{"formula": "monoclinic RuPbBa2O6", "sg": "#12", "xc": "DFT (PBE)", "volume of the unit cell [Å³]": 301.4, "number of formula units Z": 2}
{"formula": "orthorhombic FeCa2O3", "sg": "#71", "xc": "DFT (LDA)", "cell volume [Å³]": 138.5, "number of formula units Z": 2}
{"formula": "tetragonal HgLi2I4", "sg": "#82", "xc": "PET-OMat-S+D3(BJ) (machine-learned potential)", "unit cell volume (14 atoms) [Å³]": 486.0, "volume per atom [Å³]": 34.71}
{"formula": "hexagonal Th2N2Se", "sg": "#194", "xc": "DFT (r2SCAN)", "unit cell volume (10 atoms) [Å³]": 204.5}
{"formula": "Ba3Dy4O9", "sg": "R32", "xc": "DFT (r2SCAN)", "volume of the conventional unit cell (hexagonal axes, 48 atoms) [Å³]": 817.0}
{"formula": "monoclinic CdCu2SiSTe2Se", "sg": "#8", "xc": "DFT (LDA)", "cell volume [Å³]": 371.9, "number of formula units Z": 2}
{"formula": "trigonal Cd6Mg2S7Se", "sg": "#156", "xc": "DFT (PBEsol)", "unit cell volume [Å³]": 394.6, "number of formula units Z": 1}
{"formula": "tetragonal MgAg2SbSe4", "sg": "#82", "xc": "r2SCAN+rVV10", "cell volume V (Z = 2) [Å³]": 442.6}
{"formula": "Cu2GaBSe4", "sg": "I-4", "xc": "DFT (r2SCAN)", "volume of the conventional unit cell (16 atoms) [Å³]": 308.5}
{"formula": "orthorhombic PtIrTa5Nb", "sg": "#25", "xc": "PET-OMat-S (machine-learned potential)", "cell volume V [Å³]": 139.0, "number of atoms in the cell": 8}
{"formula": "orthorhombic Hg2KRb3O4", "sg": "#38", "xc": "DFT (PBEsol)", "volume of the unit cell [Å³]": 468.5, "number of formula units Z": 2, "volume per atom [Å³]": 23.43}
{"formula": "cubic europium titanate", "xc": "RPBE", "unit-cell volume [Å³]": 62.20, "number of atoms in the cell": 5}
{"formula": "HfO2", "sg": "P42/nmc", "xc": "PET-MAD-S 1.6 (machine-learned potential)", "unit cell volume (Z = 2) [Å³]": 66.67}
{"formula": "orthorhombic HfZnO3", "sg": "#29", "xc": "DFT (r2SCAN)", "cell volume V [Å³]": 908.8, "number of atoms in the cell": 80}
{"formula": "cubic Pt3Bi3O11", "sg": "#201", "xc": "DFT (r2SCAN)", "unit cell volume (68 atoms) [Å³]": 833.0}
{"formula": "Sr2RhInN", "sg": "P4/mmm", "xc": "DFT (r2SCAN)", "cell volume V (Z = 1) [Å³]": 116.5}
{"formula": "hexagonal Re4MoC3", "sg": "#187", "xc": "DFT (r2SCAN)", "volume of the conventional unit cell [Å³]": 89.76, "number of formula units Z": 1}
{"formula": "tetragonal CuSi2BAs4", "sg": "#82", "xc": "DFT (r2SCAN)", "cell volume V [Å³]": 298.1, "number of atoms in the cell": 16}
{"formula": "tetragonal MgCu3O4", "sg": "#84", "xc": "r2SCAN+U", "volume of the conventional unit cell [Å³]": 161.3, "number of formula units Z": 2}
{"formula": "cubic Bi3La", "sg": "#221", "xc": "DFT (LDA)", "unit cell volume (4 atoms) [Å³]": 117.1}
{"formula": "Lu2S3", "sg": "R-3c", "xc": "r2SCAN+rVV10", "volume of the unit cell (hexagonal axes, Z = 6) [Å³]": 702.6, "volume per atom [Å³]": 23.42}
{"formula": "rhombohedral IrV2C", "sg": "#166", "xc": "DFT (r2SCAN)", "cell volume (hexagonal axes, 12 atoms) [Å³]": 136.9}
{"formula": "Hg4S2SeTe", "sg": "P3m1", "xc": "PET-MAD-S 1.6 (machine-learned potential)", "cell volume V (16 atoms) [Å³]": 468.5, "volume per atom [Å³]": 29.28}
{"formula": "antifluorite dirhodium phosphide", "xc": "r2SCAN+rVV10", "conventional cell volume (12 atoms) [Å³]": 165.7}